We ran r2SCAN on Mn3NiPt12 (space group P4/mmm, No. 123) and found that its size of the spin moment per manganese atom with spin-orbit interaction included is 4.03 Bohr magnetons, its size of the spin moment per nickel atom with spin-orbit interaction included is 0.85 Bohr magnetons, its size of the spin moment per platinum atom with spin-orbit interaction included is 0.16 Bohr magnetons and its net spin magnetisation including spin-orbit coupling is 14.65 μB per formula unit.
We ran LDA on Sn4CdTe5 (space group I4/m) (remark: doubtful: it includes the strain energy of another functional's geometry) and found that its formation energy per atom is -0.27 eV/atom.